Computed values

| Compound | Space group | System | Theory | Remark | Result |
|---|---|---|---|---|---|
| ordered AlP₀.₇₅As₀.₂₅ | R-3m, No. 166 | - | r²SCAN+rVV10 | - | DOS within ~0.2 eV of EF 0.246 states/eV per atom |
| Sc₂Ag₃ | I4/mmm, No. 139 | - | r2SCAN meta-GGA | - | DOS within ~0.2 eV of EF 0.619 states/eV per atom |
| La₂Pd₂Cd | P4/mbm, No. 127 | - | DFT (PBEsol) | doubtful | DOS within ~0.2 eV of EF 0.705 states/eV per atom |
| Ta₃TiCN₃ | Pm, No. 6 | - | DFT-LDA | - | DOS within ~0.2 eV of EF 0.555 states/eV per atom |
| TbPtP | F-43m | - | BEEF-vdW | - | DOS within ~0.2 eV of EF 1.558 states/eV per atom; average Fermi velocity 0.404 10⁵ m/s; spin polarization P close to the Fermi level -95.60 %; C11 121.9 GPa; C12 79.74 GPa; C44 -11.15 GPa |
| IrPd₃Ge₄ | Pm, No. 6 | - | SOGGA11 | - | DOS within ~0.2 eV of EF 0.259 states/eV per atom |
| Ba₂CaBiO₆ | R-3, No. 148 | (11-20) surface, 6.1 Å film | r2SCAN meta-GGA | - | DOS within ~0.2 eV of EF 1.202 states/eV per atom |
| Sc₃PtGa₅ | P-62m, No. 189 | - | WC | - | DOS within ~0.2 eV of EF 0.258 states/eV per atom |
| ordered Au₂AgZn₀.₅Cd₀.₅ | I4/mmm, No. 139 | +2% uniaxial strain along [110] | BLYP | - | DOS within ~0.2 eV of EF 0.290 states/eV per atom |
| TaTiVMo₅ | I4mm, No. 107 | - | r2SCAN meta-GGA | - | DOS within ~0.2 eV of EF 0.682 states/eV per atom |
| Ti₃N | R-3c, No. 167 | - | WC | - | DOS within ~0.2 eV of EF 0.814 states/eV per atom |
| V₂Ag₅ | I4/mmm, No. 139 | on the lattice of Ti2Ag5 | AM05 | - | DOS within ~0.2 eV of EF 0.910 states/eV per atom |
| BaYNi₂Si₂ | P4mm, No. 99 | - | HSE06 hybrid DFT | doubtful: it relaxed to a cell whose proportions differ from the given one's by over 8% | DOS within ~0.2 eV of EF 0.562 states/eV per atom; modulus of rigidity (Hill average) 20.68 GPa; polycrystalline Young's modulus (Hill) 50.08 GPa; C11 123.9 GPa; C12 20.19 GPa; C13 25.65 GPa |
| HfPd₃ | Pm-3m, No. 221 | - | r2SCAN meta-GGA | - | DOS within ~0.2 eV of EF 0.196 states/eV per atom; average Fermi velocity 3.524 10⁵ m/s; orientationally averaged unscreened plasma frequency 2.595 eV; orientation-averaged ρλ product 50.47 10⁻¹⁶ Ω m² |
| YSi2 | P6/mmm | - | vdW-DF-cx | - | DOS within ~0.2 eV of EF 0.579 states/eV per atom; average Fermi velocity 6.955 10⁵ m/s |
| Sc₂GeSe | Cmcm, No. 63 | on the lattice of Sc2SiSe | DFT (PBEsol) | - | DOS within ~0.2 eV of EF 0.439 states/eV per atom |